First-principles data

With HSE06+D3, we obtain for Al2SnTe in I-42d, No. 122 a unit cell volume of 463.5 Å³ and a number of formula units Z of 4.